Co₂RuInN (No. 123) | r2SCAN + SOC | orbital moment per N atom (M ∥ c) 0.001 Bohr magnetons | orbital magnetic moment of cobalt with spins along the a axis 0.035 Bohr magnetons | orbital magnetic moment of ruthenium with spins along the a axis -0.008 Bohr magnetons | orbital magnetic moment of nitrogen with spins along the a axis 0.002 Bohr magnetons
MnPdAu (Cm, No. 8) | r2SCAN + SOC | Pd orbital moment for magnetization along [301] 0.005 Bohr magnetons | Au orbital moment for magnetization along [301] 0.009 Bohr magnetons | orbital moment μ$_L$ of Pd for b-axis magnetisation 0.004 Bohr magnetons | orbital moment μ$_L$ of Au for b-axis magnetisation 0.009 Bohr magnetons
Sc$_2$HfCo$_3$ (P$\bar{3}$m1, No. 164) | r2SCAN + SOC | orbital magnetic moment of hafnium with spins along the a axis -0.012 Bohr magnetons
Tl$_2$TcBr$_4$Cl$_2$ (C2/m, No. 12) | r2SCAN + SOC | orbital moment per Cl atom for M ∥ [0.86 0 1] 0.000 Bohr magnetons | orbital moment μ$_L$ of Cl for b-axis magnetisation 0.004 Bohr magnetons
NbMn$_4$Pt$_{15}$ (P4/mmm, No. 123) | r2SCAN + SOC | orbital moment per Nb atom (M ∥ c) 0.004 Bohr magnetons | orbital magnetic moment of niobium with spins along the a axis 0.004 Bohr magnetons
V$_6$AuAs (Pm$\bar{3}$, No. 200) | r2SCAN + SOC | V orbital moment for magnetization along [111] -0.011 Bohr magnetons | V orbital moment for magnetization along [2 $\bar{1}$ $\bar{1}$] -0.015 Bohr magnetons
Fe$_3$Co$_4$Rh (P4/mmm, No. 123) | r2SCAN + SOC | orbital moment per Co atom (M ∥ c) 0.058 Bohr magnetons | orbital magnetic moment of cobalt with spins along the a axis 0.061 Bohr magnetons
VCo$_4$Ga$_5$ (P4/mmm, No. 123) | r2SCAN + SOC | orbital moment per V atom (M ∥ c) -0.019 Bohr magnetons | orbital magnetic moment of vanadium with spins along the a axis -0.024 Bohr magnetons
NiPdPtCu (I$\bar{4}$m2, No. 119) | r2SCAN + SOC | orbital magnetic moment of platinum with spins along the a axis 0.102 Bohr magnetons
SrMnAl$_3$ (Pm$\bar{3}$m, No. 221) | r2SCAN + SOC | orbital magnetic moment of manganese with spins along the a axis 0.009 Bohr magnetons
RbPbVBr6 (C2) | r2SCAN + SOC | orbital moment per V atom for M ∥ [1 0 −0.06] -0.037 Bohr magnetons | orbital moment μ$_L$ of V for b-axis magnetisation -0.038 Bohr magnetons
BaMnIrO$_6$ (P312, No. 149) | r2SCAN + SOC | Mn orbital moment for magnetization along [1 $\bar{1}$ 0] -0.017 Bohr magnetons
Ag$_2$Mn$_2$GeS$_6$ (C2/m, No. 12) | r2SCAN + SOC | orbital moment per Ag atom for M ∥ [1 −0.03 −0.91] 0.001 Bohr magnetons
YMnGa$_2$ (Cmcm, No. 63) | r2SCAN + SOC | orbital moment per Y atom (M ∥ c) -0.001 Bohr magnetons
Co$_2$RhPt (I4/mmm, No. 139) | r2SCAN + SOC | orbital moment per Co atom (M ∥ c) 0.073 Bohr magnetons
Ba$_2$CrTaO$_6$ (Fm$\bar{3}$m, No. 225) | r2SCAN + SOC | orbital moment per Cr atom (M ∥ c) -0.035 Bohr magnetons | orbital magnetic moment of chromium with spins along the a axis -0.035 Bohr magnetons
Pb$_2$MnF$_{11}$ (Ibam, No. 72) | r2SCAN + SOC | orbital magnetic moment of manganese with spins along the a axis -0.032 Bohr magnetons
MnCoB2 (Amm2) | r2SCAN + SOC | orbital magnetic moment of cobalt with spins along the a axis 0.024 Bohr magnetons | orbital moment per Co atom (M ∥ c) 0.032 Bohr magnetons
Cu$_2$ZnMnS$_4$ (I$\bar{4}$2m, No. 121) | r2SCAN + SOC | orbital moment per Cu atom (M ∥ c) 0.028 Bohr magnetons | orbital magnetic moment of copper with spins along the a axis 0.030 Bohr magnetons
HfFePt$_2$ (I4/mmm, No. 139) | r2SCAN + SOC | orbital moment per Hf atom (M ∥ c) -0.013 Bohr magnetons | orbital moment per Fe atom (M ∥ c) 0.063 Bohr magnetons | orbital magnetic moment of platinum with spins along the a axis 0.028 Bohr magnetons
Cu$_2$CrSiS$_4$ (I$\bar{4}$2m, No. 121) | r2SCAN + SOC | orbital moment per Cr atom (M ∥ c) -0.039 Bohr magnetons
Ti4MnIn3 (P4/mmm) | r2SCAN + SOC | orbital moment per Mn atom (M ∥ c) 0.005 Bohr magnetons
full-Heusler Co$_2$MnGe | r2SCAN + SOC | orbital magnetic moment of cobalt with spins along the a axis 0.021 Bohr magnetons | orbital magnetic moment of manganese with spins along the a axis 0.012 Bohr magnetons
MnGa$_2$MoO$_6$ (C2/c, No. 15) | r2SCAN + SOC | orbital moment per Mo atom for M ∥ [0.29 0 1] -0.123 Bohr magnetons | orbital moment μ$_L$ of Mo for b-axis magnetisation -0.071 Bohr magnetons
ZnTi2Se4 (Fd-3m) | r2SCAN + SOC | orbital magnetic moment of titanium with spins along the a axis -0.015 Bohr magnetons
LaCo2Cu (R3m) | r2SCAN + SOC | orbital moment per Cu atom (M ∥ c) 0.002 Bohr magnetons | orbital magnetic moment of copper with spins along the a axis 0.003 Bohr magnetons
K$_3$NiO$_2$ (P4$_2$/mnm, No. 136) | r2SCAN + SOC | orbital moment per Ni atom (M ∥ c) 0.042 Bohr magnetons | orbital moment per O atom (M ∥ c) 0.000 Bohr magnetons | orbital magnetic moment of nickel with spins along the a axis 0.059 Bohr magnetons | orbital magnetic moment of oxygen with spins along the a axis 0.004 Bohr magnetons
BaCa$_2$LaCo (P4/mmm, No. 123) | r2SCAN + SOC | orbital moment per Co atom (M ∥ c) 0.065 Bohr magnetons | orbital magnetic moment of cobalt with spins along the a axis 0.047 Bohr magnetons
TaNbMnFe (F$\bar{4}$3m, No. 216) | r2SCAN + SOC | orbital moment per Fe atom (M ∥ c) 0.034 Bohr magnetons | orbital magnetic moment of manganese with spins along the a axis -0.004 Bohr magnetons | orbital magnetic moment of iron with spins along the a axis 0.035 Bohr magnetons
HfFeP (Pnma, No. 62) | r2SCAN + SOC | orbital moment μ$_L$ of Fe for b-axis magnetisation 0.088 Bohr magnetons | orbital moment per Fe atom (M ∥ c) 0.080 Bohr magnetons
VRh$_3$Zn$_2$ (P4/mmm, No. 123) | r2SCAN + SOC | orbital moment μ$_L$ of V for b-axis magnetisation 0.014 Bohr magnetons
FeNiZn$_2$ (P4/mmm, No. 123) | r2SCAN + SOC | orbital moment per Ni atom (M ∥ c) -0.003 Bohr magnetons | orbital magnetic moment of nickel with spins along the a axis 0.005 Bohr magnetons